Simulation summary

LiPb2Sr2 (space group C2/m) / DFT (r2SCAN) / cell volume V (Z = 4) 646.6 Å³
B5CdK3O10 (space group P21/c) / DFT-PBEsol (remark: it relaxed far from the starting structure) / cell volume V (Z = 4) 1081 Å³